Computed values

CaLaN (P4/nmm) was studied in r²SCAN+rVV10, where its calculated electronic band gap of a single layer equals 0.00 eV.
Within HSE06, monoclinic ZrIBr (P2_1/m) is found to have a calculated electronic band gap of a single layer of 0.91 eV.